Simulation summary

With PBE linear response, Monte Carlo, we obtain for MnRuAl [Cmmm] (transition: Curie) a Curie point from linear-response theory of 414 K.